OsO2 [P42/mnm] was studied in r2SCAN, where its D<sub>calc</sub> equals 11.59 g/cm³, its energy relative to competing phases equals -112 meV atom⁻¹, its crystal binding energy relative to isolated atoms equals 5.65 eV per atom and its density of states at the Fermi energy equals 0.35 per eV per atom. When OsO2 (P42/mnm) is measured, the density is 11.37 g/cm³ (tetragonal, 294 K) and the cohesive energy is 5.47 eV per atom (heats of formation).
YTe2 [P4/nmm] was studied in r²SCAN, for the best-conducting or the mean polarisation, where its lowest plasmon energy ħω_p (highest-conductivity or averaged polarization) equals 16.32 eV.
Cr<sub>3</sub>AlSi<sub>5</sub> [No. 5] was studied in r²SCAN, from the Fermi surface, where its mean plasma frequency equals 1.63 eV.
Zn2Os(CN)6 [Immm] was studied in r²SCAN+rVV10, where its mean atomic volume equals 22.3 Å^3/atom.
K<sub>2</sub>ZnTiSe<sub>4</sub> [No. 5] was studied in r²SCAN+rVV10, where its E<sub>f</sub> equals -1.29 eV per atom.
Within PBE+SOC, rutile SnO<sub>2</sub> is found to have a m<sub>e</sub>* of 0.18 m_e. When it is measured, the electron mass is 0.3 m_e (density-of-states).
Within HSE06, ordered RaI<sub>0.5</sub>Br<sub>1.5</sub> [No. 31] is found to have a computed minimum direct band gap of 5.03 eV.
MgSn<sub>3</sub> [No. 221] was studied in PBE, where its mean atomic volume equals 26.2 Å^3/atom.
Within HSEsol, KNaAl<sub>2</sub>S<sub>4</sub> [No. 5] is found to have a net magnetization of 0.00 μ_B/atom.
Within r2SCAN, PtScF<sub>6</sub> [No. 2] is found to have a net magnetization of 0.00 μ_B/atom.
Cr3F8 [Immm] was studied in r2SCAN, where its D<sub>calc</sub> equals 3.64 g/cm³, its energy relative to competing phases equals 57 meV atom⁻¹ and its crystal binding energy relative to isolated atoms equals 4.54 eV per atom.
Li<sub>2</sub>F [No. 164] (fixed Ag<sub>2</sub>F cell) was studied in r2SCAN, where its ρλ figure of merit for c-axis transport equals 387.4 10⁻¹⁶ Ω m².
Ti<sub>3</sub>Nb<sub>3</sub>Sb<sub>2</sub> [No. 155] was studied in PBE, where its D<sub>calc</sub> equals 7.61 g/cm³, its crystal binding energy relative to isolated atoms equals 5.61 eV per atom and its density of states at the Fermi energy equals 1.31 per eV per atom.
Within LDA, Al<sub>6</sub>PAs<sub>5</sub> [No. 6] (biaxial ε<sub>∥</sub> = -4.5%, (001) plane) is found to have a harmonic average of the effective mass of holes over crystal directions of 0.263 m_e.
Within HSE06, ThI2Cl2 [Imma] is found to have a computed band gap of 3.67 eV.
AgZrCl<sub>7</sub> [No. 2] was studied in r²SCAN+rVV10, where its D<sub>calc</sub> equals 3.13 g/cm³, its energy relative to competing phases equals 42 meV atom⁻¹ and its crystal binding energy relative to isolated atoms equals 3.41 eV per atom.
Within LDA, GeBi<sub>2</sub>Sb<sub>2</sub>Te<sub>7</sub> [No. 156] (biaxial ε<sub>∥</sub> = -2.4%, (0001) plane) is found to have a computed smallest direct gap of 0.329 eV.
Within GFN1-xTB (tight binding), zinc-blende BeSe (-0.75% strain applied along the [111] axis) is found to have a mean atomic volume of 16.9 Å^3/atom.
Within PBE, Na2Au [I4/mcm] is found to have a D<sub>calc</sub> of 5.21 g/cm³, an energy relative to competing phases of -61 meV atom⁻¹, a crystal binding energy relative to isolated atoms of 2.02 eV per atom and a density of states at the Fermi energy of 0.31 per eV per atom.
The (110) surface of PtNiSi2 [P4mm] (9.2 Å film) was studied in PBE, where its electronic density of states near the Fermi level (within about 0.2 eV) equals 0.210 states/eV per atom.
antifluorite K<sub>2</sub>O was studied in PBEsol, where its G<sub>VRH</sub> equals 14.18 GPa, its VRH Young's modulus equals 36.94 GPa, its C<sub>11</sub> equals 67.43 GPa, its C<sub>12</sub> equals 12.98 GPa and its C<sub>44</sub> equals 8.88 GPa.
Within r2SCAN, Cs<sub>2</sub>EuI<sub>4</sub> [No. 139] is found to have a net magnetization of 0.00 μ_B/atom.
Li<sub>2</sub>CrTiO<sub>4</sub> [No. 74] was studied in r²SCAN+U, where its computed minimum direct band gap equals 1.09 eV.
Cs<sub>2</sub>ZrI<sub>2</sub>Cl<sub>4</sub> [No. 139] was studied in the Bethe-Salpeter equation (on r²SCAN's bands), where its BSE binding energy of the lowest singlet exciton equals 1.283 eV, its first bright exciton energy above S<sub>1</sub> equals 119 meV, its total oscillator strength of the lowest bright exciton equals 0.36 per nm³, its polarization-maximized oscillator strength of the lowest bright excitonic transition equals 0.5 per nm³ and its singlet–triplet exchange splitting of the lowest exciton equals 220.3 meV.